Calculated properties

| Compound | Symmetry | Functional | Remark | Result |
|---|---|---|---|---|
| TlInO2 | R-3m | r²SCAN | - | unit-cell volume (hexagonal axes) 185.5 Å³; number of atoms in the cell 12; volume per atom 15.46 Å³ |
| MgAs4O8 | P-1 | r²SCAN | doubtful: a label or description may not fit the structure that was computed | unit cell volume (13 atoms) 185.9 Å³ |
| BiPt2TeBr2 | Pmmm | r2SCAN+rVV10 | - | volume of the unit cell (12 atoms) 331.4 Å³ |
| CoCu | C2/m | EAM (force field) | - | unit cell volume (Z = 4) 91.84 Å³; volume per atom 11.48 Å³ |
| Sr2Ca3Ir2 | C2/m | LDA | - | unit cell volume (Z = 2) 372.4 Å³; volume per atom 26.60 Å³ |
| BaSm2Ti4O12 | Pm | HSE | - | volume of the conventional unit cell 2076 Å³; number of atoms in the cell 171 |
| MnTiN2 | P2/c | r²SCAN | - | cell volume V (Z = 2) 80.24 Å³; volume per atom 10.03 Å³ |
| FeCo3 | Pmm2 | EAM (force field) | - | conventional cell volume (4 atoms) 44.72 Å³ |
| Zr5SSe9 | P3m1 | r2SCAN+D3(BJ) | - | unit-cell volume (15 atoms) 378.7 Å³ |
| Zr5CSb3 | P63/mcm | r²SCAN | - | cell volume 359.5 Å³; number of formula units Z 2 |
| Ga2Al2PAs3 | Amm2 | GFN1-xTB (tight binding) | - | unit cell volume 359.4 Å³; number of formula units Z 2; volume per atom 22.46 Å³ |
| ZnCu7 | Fm-3m | MACE-MPA-0 (machine-learned potential) | - | unit cell volume 392.1 Å³; number of atoms in the cell 32 |
| Rb3SrIn3I8 | R-3m | r2SCAN+rVV10 | - | unit cell volume (hexagonal axes, 45 atoms) 2138 Å³ |
| CaPd2P4 | I4/mmm | r²SCAN | - | volume of the unit cell 265.2 Å³; number of atoms in the cell 14 |
| NpPd2Au3 | Imm2 | r²SCAN | - | volume of the conventional unit cell 226.3 Å³; number of formula units Z 2; volume per atom 18.86 Å³ |
| L12 HfAl3 | - | GGA-PBEsol | - | unit cell volume (4 atoms) 66.64 Å³ |